Computed values

At the r2SCAN+U level, Nb₂O₆Ti (space group P4₂/mnm) shows a volume of the unit cell (Z = 2) of 204.3 Å³ and a volume per atom of 11.35 Å³.
At the r2SCAN+rVV10 level, BeGeTe₆W₂ (space group P312) shows a unit cell volume (Z = 6) of 1613 Å³ and a volume per atom of 26.89 Å³.
According to r2SCAN+U, Mg₁₄MnO₁₆V (space group Pmmm) has a unit cell volume of 303.4 Å³ and a number of atoms in the cell of 32.
According to HSE, Br₆SrTh (space group R-3) has a unit cell volume (hexagonal axes, Z = 3) of 948.6 Å³.
At the r2SCAN+U level, Mg14ZnCoO16 (space group Pmmm) shows a unit cell volume (Z = 1) of 299.2 Å³.
According to r²SCAN, CrAu2Pd (space group P4/mmm) has a conventional cell volume of 64.71 Å³ and a number of formula units Z of 1.
At the MACE-MPA-0 (machine-learned potential) level, MgHg3S2SeTe (space group Cm) shows a conventional cell volume of 470.1 Å³ and a number of atoms in the cell of 16.
At the r²SCAN level, HfLaPt (space group P4/nmm) shows a unit cell volume (6 atoms) of 152.6 Å³.
At the r2SCAN+rVV10 level, HLi₇N₂ (space group R-3m) shows a unit cell volume (hexagonal axes) of 316.5 Å³, a number of formula units Z of 3 and a volume per atom of 10.55 Å³.
At the r2SCAN+rVV10 level, AlIr₂TiY (space group I-4m2) shows a volume of the unit cell (10 atoms) of 182.6 Å³.
At the r²SCAN level, CaO₆SiTe (space group P6₃22) shows a cell volume V of 214.4 Å³ and a number of atoms in the cell of 18.
At the rev-vdW-DF2 level, ClISn (space group Pnma) shows a volume of the conventional unit cell of 375.7 Å³ and a number of atoms in the cell of 12.
According to HSE06+D3, 1T-PtS₂ has a cell volume V (3 atoms) of 55.37 Å³ and a volume per atom of 18.46 Å³.
According to r2SCAN+U, LiMn₂O₁₄P₄ (space group P1) has a cell volume of 248.8 Å³ and a number of atoms in the cell of 21.
At the r2SCAN+D3(BJ) level, MgO shows a unit-cell volume (8 atoms) of 72.72 Å³ and a volume per atom of 9.090 Å³.
At the LDA level, Br₈TaY (space group P2) shows a unit cell volume of 297.8 Å³ and a number of formula units Z of 1.